At the r²SCAN+U level, Ni2IrO5 (space group Pc, #7) shows a net moment per formula unit of 2.0 μB.
At the r²SCAN level, Ti8W3N12 (space group C2/m, #12) shows a net magnetic moment per f.u. of 0.00 μB.
At the r²SCAN+rVV10 level, Ag3SbS4 (space group I-42m) shows a total moment μ_tot of 0.00 μB per formula unit.
According to PBE+U, CoV2P4O14 (space group P-1, #2) (remark: another spin order may be lower) has a magnetic moment of 1.01 μB per formula unit.
At the vdW-DF2 level, CoAlF5 (space group Immm, #71) (remark: other calculations of this phase find no net moment) shows a magnetic moment of 3.00 μB/formula unit.
According to GGA-PBEsol, Nd2NiSi3 (space group P-6m2, #187) (remark: another spin order may be lower) has a magnetic moment of 6.60 μB per formula unit.
At the r²SCAN+rVV10 level, NaYHgS3 (space group P21/m, #11) shows a magnetic moment per formula unit of 0.00 μB.
At the r²SCAN level, BiTa3O9 (space group P21/m, #11) shows a magnetic moment of 0.00 μB/formula unit.
According to r²SCAN, NbAu8 (space group I4/mmm, #139) has a total moment μ_tot of 0.00 μB per formula unit.
At the r²SCAN level, Ca3PBr3 (space group Pm-3m, #221) shows a total spin moment per formula unit of 0.00 μB.
At the r²SCAN+U level, 9R-barium manganite shows a total spin moment of 0.00 μB/formula unit.
According to GGA-PBE, MnFePt6 (space group P4/mmm, #123) has a net magnetic moment per f.u. of 8.56 μB.